HSE06 gives cubic MgIrNiGa intermetallic (F-43m) a volume of the unit cell (Z = 4) of 215.5 Å³ and a volume per atom of 13.47 Å³.
PET-OMat-S (machine-learned potential) gives tetragonal cadmium orthosilicate (Cd2SiO4) (I-42d) a unit-cell volume (28 atoms) of 402.2 Å³.
r2SCAN-L predicts that D024 TiPd3 (P6_3/mmc) has a unit cell volume (16 atoms) of 240.6 Å³ and a volume per atom of 15.04 Å³.
r2SCAN predicts that NaTlF4 (P4/mmm) has a unit cell volume of 77.40 Å³ and a number of formula units Z of 1.
r2SCAN+rVV10 gives triclinic C14H14F3NO2 (P-1) a unit-cell volume of 605.2 Å³ and a number of atoms in the cell of 68.
r2SCAN+D3 gives gamma-indium monoselenide (R3m) a unit cell volume (hexagonal axes, 12 atoms) of 354.6 Å³ and a volume per atom of 29.55 Å³.
vdW-DF3-opt2 predicts that orthorhombic Bi2CuO2Br3 (Cmcm) has a cell volume of 700.8 Å³ and a number of atoms in the cell of 32.
PBEsol gives Cd2ZrTiO6 (R3) a cell volume V (hexagonal axes) of 373.9 Å³, a number of atoms in the cell of 30 and a volume per atom of 12.46 Å³.
rVV10 predicts that monoclinic GeH3F (P2_1/c) has a cell volume (Z = 4) of 249.8 Å³.
HSE06 gives trigonal Tl4Bi intermetallic (P-3m1) a volume of the conventional unit cell of 152.8 Å³, a number of formula units Z of 1 and a volume per atom of 30.56 Å³.
HSE06+D3 gives tetragonal Mn15Si26 (manganese silicide) (I-42d) a volume of the unit cell of 1899 Å³, a number of formula units Z of 4 and a volume per atom of 11.58 Å³.
r2SCAN+rVV10 predicts that monoclinic WMo2Te6 (tungsten molybdenum telluride) (Cm) has a unit-cell volume (Z = 2) of 467.5 Å³.
r2SCAN gives Pb2MgTeO8 (Cmmm) a cell volume V of 303.1 Å³ and a number of atoms in the cell of 24.
PBE gives BaCaZr2O6 (Amm2) a unit cell volume (20 atoms) of 296.2 Å³ and a volume per atom of 14.81 Å³.
PBEsol gives monoclinic Ba4Zn2N2AsP (Pm) a unit cell volume of 247.0 Å³ and a number of formula units Z of 1.
r2SCAN+SOC gives Sr2ThLi2Te5 (C2/m) a volume of the unit cell (Z = 2) of 655.6 Å³ and a volume per atom of 32.78 Å³.
LDA gives tetragonal KLiS (potassium lithium sulfide) (P4/nmm) a volume of the conventional unit cell of 119.4 Å³, a number of formula units Z of 2 and a volume per atom of 19.91 Å³.
r2SCAN gives monoclinic Sc4Cr2Si3C3 (C2/c) a conventional cell volume (48 atoms) of 669.6 Å³.
r2SCAN predicts that Zn2Te3O8 (C2/c) has a unit cell volume (52 atoms) of 768.6 Å³ and a volume per atom of 14.78 Å³.
rev-vdW-DF2 predicts that hexagonal In2TeSe (P6_3mc) has a conventional cell volume (8 atoms) of 265.4 Å³.
r2SCAN predicts that ScNbP2 (R-3m) has a unit cell volume (hexagonal axes) of 206.8 Å³ and a number of formula units Z of 3.
TM predicts that MnP-type PtGe (Pnma) has a unit cell volume (Z = 4) of 128.5 Å³.
PET-OMAD-S (machine-learned potential) predicts that monoclinic Ba2Mg2BiAsH2 (P2_1/m) has a unit cell volume (Z = 2) of 380.9 Å³.
r2SCAN predicts that tetragonal copper iron sulfide (CuFeS2) (P-4m2) has a unit-cell volume (Z = 1) of 71.88 Å³.